Formula  Symmetry  Method  Result  measured
monoclinic MgH₄C₄O₆  #15  r2SCAN  shear modulus G 21.4 GPa; tensile modulus 55.2 GPa; Poisson ratio 0.29; volumetric mass density 2.01 g/cm^3; bulk modulus 41.2 GPa; AU 1.4  -
τ-Ni₂₃B₆  -  r2SCAN  shear modulus G 96.8 GPa; tensile modulus 256 GPa; Poisson ratio 0.32; volumetric mass density 8.51 g/cm^3; bulk modulus 239 GPa; AU 0.03  -
hexagonal YZrB₄  #191  r2SCAN  shear modulus G 201 GPa; tensile modulus 453 GPa; Poisson ratio 0.13; volumetric mass density 5.55 g/cm^3; bulk modulus 202 GPa; AU 0.07  -
CaAgAuIn  F-43m  r2SCAN  shear modulus G 19.4 GPa; tensile modulus 53.1 GPa; Poisson ratio 0.37; volumetric mass density 8.97 g/cm^3; bulk modulus 68.2 GPa; AU 0.75  -
rhombohedral CaMg₃(CO₃)₄  #155  r2SCAN  shear modulus G 47 GPa; tensile modulus 124 GPa  -
rhombohedral Nb₆V₇  #166  r2SCAN  shear modulus G 43 GPa; tensile modulus 119 GPa  -
monoclinic Sr₄RhAg₂  #12  r2SCAN  shear modulus G 11.9 GPa; tensile modulus 31.1 GPa; Poisson ratio 0.31; volumetric mass density 4.71 g/cm^3; bulk modulus 25.5 GPa; AU 1.0  -
hexagonal Hf₃Co₂RhAl₃  #189  r2SCAN  shear modulus G 68.5 GPa; tensile modulus 179 GPa; Poisson ratio 0.31; volumetric mass density 9.72 g/cm^3; bulk modulus 152 GPa; AU 1.2  -
triclinic C₁₆H₁₃N₃S  #2  r2SCAN+rVV10  shear modulus G 5.1 GPa; tensile modulus 13.5 GPa; Poisson ratio 0.33; volumetric mass density 1.43 g/cm^3; bulk modulus 11.5 GPa; AU 5.2  -
rhombohedral IrTeO₆  #148  r2SCAN  shear modulus G 98 GPa; tensile modulus 229 GPa  -
orthorhombic ScNiSi₃  #65  r2SCAN  shear modulus G 87.6 GPa; tensile modulus 216 GPa; Poisson ratio 0.23; volumetric mass density 4.14 g/cm^3; bulk modulus 133 GPa; AU 0.21  ScNiSi3 (Amm2): density 4.09 g/cm³ (measured density)
hexagonal Sc₂RuAl₃  #194  r2SCAN  shear modulus G 74.6 GPa; tensile modulus 186 GPa; Poisson ratio 0.24; volumetric mass density 4.38 g/cm^3; bulk modulus 121 GPa; AU 0.16  -
tetragonal YTa₂Fe₂  #139  r2SCAN  shear modulus G 53.2 GPa; tensile modulus 140 GPa; Poisson ratio 0.31; volumetric mass density 10.4 g/cm^3; bulk modulus 121 GPa; AU 0.60  -
trigonal ordered Hf₀.₇₅Ti₀.₂₅As  #156  r2SCAN  shear modulus G 74.4 GPa; tensile modulus 188 GPa; Poisson ratio 0.26; volumetric mass density 9.56 g/cm^3; bulk modulus 131 GPa; AU 0.86  -
orthorhombic Pd₃PtBi₂  #71  r2SCAN  shear modulus G 21.7 GPa; tensile modulus 61.6 GPa; Poisson ratio 0.42; volumetric mass density 13.4 g/cm^3; bulk modulus 121 GPa; AU 0.91  -
Zr3Ti3CoAs2  P-62m  r2SCAN  shear modulus G 76.6 GPa; tensile modulus 195 GPa; Poisson ratio 0.27; volumetric mass density 6.64 g/cm^3; bulk modulus 143 GPa; AU 0.52  -